| crystal | symmetry | case | measured | theory | remark | result |
|---|---|---|---|---|---|---|
| C9H5N | P-1 | (001) biaxial strain, ε = -0.75% | - | HSE06+D3(BJ) | - | theoretical smallest direct gap 3.874 eV; hole mass (harmonic mean over directions) 3.536 m_e |
| K2CaHgBr6 | R3 | - | - | r2SCAN with spin–orbit coupling | - | valence spin splitting 10 meV; valence spin splitting coefficient α 0.15 eV Å; conduction spin splitting 0.00 meV |
| SrCu2O4 | I41/a | point defect O_{i}, atomic chemical potentials pinned by the products of host decomposition | - | r2SCAN with HSE06 band edges | further charges may be stable | formation energy with Fermi level in mid gap 2.44 eV |
| Ba4CuAuAs2 | P4/nmm | (2+2) SL | - | AM05 | doubtful: it includes the strain energy of another functional's geometry | formation energy -0.72 eV per atom |
| tetragonal AlInAs2(100) [zincblende (110)] with a tetragonal ZnSnAs2(110) overlayer | - | - | - | r2SCAN+rVV10 with HSE06 band edges | - | valence offset (film less substrate) 0.309 eV; conduction offset (film less substrate) -0.445 eV |
| LuTiO3Cl | C2/m | at 600 K | - | DFT-r2SCAN | - | lattice thermal conductivity within one 100 nm grain (a) 1.8 W/(m K); lattice thermal conductivity within one 100 nm grain (b) 2.8 W/(m K); lattice thermal conductivity within one 100 nm grain (c) 1.1 W/(m K) |
| RuPt2NiAl4 | Cmmm | - | - | DFT-r2SCAN | - | theoretical band gap 0.00 eV |
| Na4Tl3AgO8 | C2/m | - | - | DFT-r2SCAN | - | electrons per atom (filled shells, Tl 6s) 0.8; band centre from the valence band top (filled shells, Tl 6s) -5.05 eV; electrons per atom (filled shells, Tl 6p) 0.7; band centre from the valence band top (filled shells, Tl 6p) -2.75 eV; electrons per atom (filled shells, Ag 4d) 9.1; band centre from the valence band top (filled shells, Ag 4d) -3.96 eV |
| Ho2NiSn6 | Cmmm | - | - | DFT-r2SCAN | 4f levels left out | theoretical band gap 0.00 eV |
| ordered Cd0.5Hg0.5S | P21/m | - | - | r2SCAN+rVV10 | - | electron effective mass 0.19 electron masses |
| Ca3CrN4 | Pnma | - | - | DFT-r2SCAN | - | r2SCAN gap without the coupling 1.76 eV |
| La2RuCu3Sn4 | P-4m2 | - | - | DFT-r2SCAN | - | states at Fermi level with spin-orbit coupling 0.40 per eV per atom |
| Fe2Pt2O7 | Fd-3m | - | - | DFT-HSE06 | - | sizes of the largest moments within atomic spheres (Fe) 4.12 μB; sizes of the largest moments within atomic spheres (O) 0.12 μB |
| KRhSe2 | P-3m1 | (10-10) slab, thickness t = 13.2 Å | - | DFT-PBEsol | - | surface electron affinity 3.40 eV |
| Sr2AcBiO6 | P21/c | - | - | r2SCAN shifted to the HSE06 gap | - | refractive index at 589 nm (nearly perpendicular to the ab plane) 2.02; refractive index at 589 nm (at 4° from a) 2.05; refractive index at 589 nm (along b) 2.06 |
| PbCl2-type tin dichloride | - | - | - | r2SCAN+rVV10 and r2SCAN | - | electron Frohlich coupling 5.42; electron polaron binding 135 meV; hole Frohlich coupling 5.40; hole polaron binding 138 meV; mean longitudinal polar phonon 23 meV |
| CaHf2TeO8 | Cmmm | - | - | DFT-r2SCAN | - | theoretical least direct gap with spin-orbit coupling 3.29 eV |
| Ga2PBi | I-42d | - | - | HSEsol | - | theoretical band gap 0.60 eV |
| NaYZn2F8 | I422 | - | - | r2SCAN shifted to the HSE06 gap | - | refractive index at long wavelengths 1.48; electronic permittivity 2.20; refractive index at 589 nm 1.49; birefringence at long wavelengths 0.010; birefringence at 589 nm 0.010; Abbe number 92 |
| Pnma SrCO3(101) on Fm-3m SrO(100) | - | - | - | r2SCAN+rVV10 | - | work of separation 0.690 J/m²; shortest distance across 2.44 Å; interface dipole 0.465 eV |
| NaInP2S6 | Fdd2 | - | - | r2SCAN+rVV10 | - | mean Bader charge (Na) 0.87 e; mean Bader charge (In) 1.46 e; mean Bader charge (P) 1.31 e; mean Bader charge (S) -0.82 e |
| CaGa2Br8 | C2/m | - | - | r2SCAN+rVV10 | - | electrons per atom (filled shells, Ga 4s) 0.9; band centre from the valence band top (filled shells, Ga 4s) -7.00 eV; electrons per atom (filled shells, Ga 4p) 1.6; electrons per atom (filled shells, Br 4p) 5.4; band centre from the valence band top (filled shells, Br 4p) -1.37 eV |
| 2H-YCuO2 | P63/mmc | - | - | LDA+U | - | lowest optical phonon at the zone centre (negative if imaginary) 34.51 cm⁻¹; mean electronic relative permittivity 4.371; long-wavelength refractive index (mean over directions) 2.091; birefringence (extraordinary less ordinary index) -0.052 |
| Ba3V2O8 (barium orthovanadate) | R-3m | gap: HSE06 | - | the Bethe-Salpeter equation (on r2SCAN's bands) | - | binding energy of the lowest singlet exciton by the Bethe-Salpeter equation 2.170 eV; separation of the lowest singlet from the first that isn't dark 91 meV; height of the lowest singlet exciton above the lowest triplet 346.3 meV |
| Ag2AuAsS4 | I-4 | - | - | r2SCAN with spin–orbit coupling | The undoped crystal's own electrons and holes change the coefficient by 10 μV/K or more up to 10¹⁸ per cm³ at 300 K, up to 10¹⁹ at 600 K and up to 10²⁰ at 900 K, and the second set's often at heavier doping and lower temperature too. Those values, of which some even have their sign reversed, hang on the gap, and on giving electrons and holes the same relaxation time. r2SCAN usually makes a gap too narrow. HSE06 gives these bands a gap of 0.83 eV | undoped conductivity over relaxation time (300 K) 0.033 ×10¹⁸ per Ω m s; undoped conductivity over relaxation time (600 K) 0.64 ×10¹⁸ per Ω m s; undoped conductivity over relaxation time (900 K) 2.0 ×10¹⁸ per Ω m s |
| AlB2N3 | Imm2 | (010) biaxial strain, ε = +1% | - | DD-RSH-CAM | - | theoretical smallest direct gap 5.723 eV |
| Sn0.62In0.27Al0.11O1.81 glass | - | - | - | r2SCAN+rVV10 | a learned potential made the glass | density 6.36 g/cm³ |
| Pd3Au | Imm2 | - | - | DFT-r2SCAN | - | interband ε2 (3 eV) 10; interband ε2 (5 eV) 5.2 |
| hexagonal cadmium(II) telluride | - | under +1.5% shear between [0001] and [11-20] | unstrained CdTe (zincblende, F-43m): hole mass 0.66 m_e | DFT-PBEsol | - | hole mass (harmonic mean over directions) 0.168 m_e; energy relative to the unstrained cell 0.267 meV/atom; shear stress 0.177 GPa |
| Co4AlIn2Ge | Pmmm | biaxially strained by +4.5% in the (001) plane, cell otherwise fixed | - | DFT-PBEsol | - | lowest optical phonon at the zone centre (negative if imaginary) 23.28 cm⁻¹ |
| ordered Mg0.25Hg0.5Cd0.25Te | I-42m | electrons as charge carriers | - | HSE06 with spin–orbit coupling | - | Seebeck coefficient at 600 K (doping 1e+18 per cm³) -271 μV/K; Seebeck coefficient at 600 K (doping 1e+19 per cm³) -111 μV/K |
| scheelite-type barium molybdate(VI) | I41/a | - | - | HSE06+BSE | - | binding energy of the lowest direct exciton 2.053 eV; energy of the lowest bright exciton 3.976 eV; refractive index at 589 nm with excitons 1.939 |